Computed values

When Y3Cu2Ge4 (C2/m) is calculated with r2SCAN meta-GGA, the unit cell volume (18 atoms) is 354.2 Å³ and the volume per atom is 19.68 Å³.